Q: What does r²SCAN+U give for CoRuO4 [P21/c]?
A: The me* (11° from [100]) is 3.4 mₑ, the electron effective mass along the b axis is 7.2 mₑ and the electron effective mass along a direction 11° from the reciprocal axis c* is 11 mₑ.

Task: estimate the r²SCAN+rVV10 result for ScB2N3 [P-6m2].
Answer: formation energy from the elements -0.4 eV per atom

Q: What does DFT (r2SCAN) give for TiNi9In2 [P4/mmm]?
A: The Re(ε) at 633 nm is -13 and the imaginary part of the dielectric function at 633 nm is 24.

Q: What does DFT (r2SCAN) give for Mn2FePt9 [P4/mmm] (remark: metallic, and in good metals electrons carry most of the heat)?
A: The Pugh's ductility index (B/G) is 2.53, the longitudinal sound velocity is 4.48 km/s, the transverse sound velocity is 2.28 km/s, the vm is 2.55 km/s, the Debye temperature (ΘD) is 309 K and the κph,min is 0.83 W/(m K).

Task: estimate the DFT (r2SCAN) result for La2Ni4SnGe3 [P-4m2].
Answer: ⟨q_Bader⟩(La) 1.54 e, ⟨q_Bader⟩(Ni) -0.45 e, ⟨q_Bader⟩(Sn) 0.05 e and ⟨q_Bader⟩(Ge) -0.44 e

Q: What does DFT (r2SCAN) give for Fe14IrGe [Cmmm]?
A: The volume per atom is 12 Å³/atom.

Q: What does DFT (r2SCAN) give for MnNiCu2 [I4/mmm]?
A: The interband ε2 at 0.5 eV is 14, the interband ε2 at 0.75 eV is 17, the interband ε2 at 1 eV is 14, the interband ε2 at 1.25 eV is 21, the interband ε2 at 1.5 eV is 20 and the interband ε2 at 2 eV is 22.

Task: estimate the DFT-PBEsol result for BaSb2O6 [P-31m] (lattice fixed to that of PbSb2O6).
Answer: εs 9

Q: What does r²SCAN+rVV10 shifted to the HSE06 gap give for TlEuBr3 [Cmcm]?
A: The long-wavelength refractive index is 1.92, the electronic part of the relative permittivity (εel) is 3.68, the refractive index at a wavelength of 589 nm is 1.98, the optical birefringence (λ → ∞) is 0.044, the Δn at 589 nm is 0.065 and the optical absorption edge at 1 μm⁻¹ (direct transitions only) is 2.76 eV.

Task: estimate the DFT-PBEsol result for GdNiSn4Ge2 [R-3m].
Answer: density 7.543 g/cm³, average nearest-neighbor distance ⟨dNN⟩ 2.750 Å, lattice constant a 4.604 Å, c 30.08 Å and first-shell ⟨d⟩ at the Sn site 2.927 Å

Q: What does r²SCAN with HSE06 band edges give for Ta2Ni on Cd2SeTe(001) (remark: this method failed its lab check)?
A: The barrier height ΦBn is 0.06 eV and the barrier height ΦBp is 1.04 eV.

Task: estimate the PBEsol+DMFT at 600 K with a fixed double counting result for MoMn2B4 [Immm].
Answer: magnetic-ion contribution to the states at the poorer edge of the DMFT gap (0 if there is no gap or a wide band sets it) 0.00 % and mean persistent Mn moment (DMFT) 1.53 μB

Q: What does hybrid DFT (HSE06) give for a F atom occupying a S lattice site (F_S) in CdS [P63mc] (2b site (1/3, 2/3, 0.44))?
A: The ε(0/1+) − Ev is 2.16 eV and the Ec − ε(0/1+) is 0.03 eV.

Q: What does DFT (r2SCAN) give for V5Mo2Al2 [P-1]?
A: The elastic stiffness C26 is 7.3 GPa and the elastic stiffness C36 is 18.0 GPa.

Task: estimate the DFT (r2SCAN) result for DyAl3(BO3)4 [R32].
Answer: max. EO coefficient rij 1.40 pm/V, maximum electro-optic figure of merit n³r 7.92 pm/V and maximum n³r/ε with ε along the applied field 0.82 pm/V

Q: What does r²SCAN+U+rVV10 and HSE06 give for MoOF [P3m1]?
A: The k²_max (thickness-shear mode) is 2.1 %, the highest transverse thin-film piezoelectric coefficient e31,f is 0.29 C/m2 and the highest figure of merit for piezoelectric energy harvesting is 0.98 GPa.

Q: What does DFT (r2SCAN) give for Ir2Co5 [R-3m] ((0001) biaxial strain, ε = +2.25%)?
A: The electronic density of states near the Fermi level (within about 0.2 eV) is 0.959 states/eV per atom, the near-EF spin polarization is -68.10 % and the maximum local spin moment is 2.000 μB.

Task: estimate the r²SCAN+U result for RbCaNpBr6 [P-31c].
Answer: net magnetic moment μ 0.4 μB/atom

Q: What does Boltzmann equation in PET-MAD, on a structure that the potential relaxed and DFT didn't give for CuAlO2 [P63/mmc] (temperature: 300, grain: 20)?
A: The average lattice thermal conductivity at 300 K for a grain size of 20 nm (BTE, machine-learning potential) is 15.64 W/(m K).

Task: estimate the DFT (r2SCAN) result for Sr5Ga2Sb [I4/mcm].
Answer: net magnetic moment μ 0.3 μB/atom

Q: What does r²SCAN+rVV10 give for YTeCl [Pmmn]?
A: The ionization potential (IP) of the isolated layer is 5.60 eV, the electron affinity (EA) of a single layer is 4.01 eV, the overall nucleus-to-nucleus thickness of the 2D sheet is 5.71 Å, the bulk interlayer spacing is 7.84 Å and the minimum interlayer atom–atom distance is 3.89 Å.

Q: What does DFT (r2SCAN) give for Al substituting for Ge or Si at the SiO2/Si0.5Ge0.5(001) interface (0.81 x 10^14 cm^-2) (remark: an idealized interface; this method failed its lab check)?
A: The E_seg (relative to bulk Si0.5Ge0.5) is -0.91 eV.

Task: estimate the DFT (r2SCAN) result for Ca3Ga9Al2 [Immm].
Answer: CIELAB lightness L* 85, a* (CIELAB colour) 0.00, CIELAB b* -1 and CIELAB chroma C* 1

Task: estimate the r²SCAN+rVV10 result for YInTe2 [Amm2].
Answer: mean Bader atomic volume of yttrium 16.9 Å^3, mean Bader atomic volume of indium 22.7 Å^3 and mean Bader atomic volume of tellurium 37.3 Å^3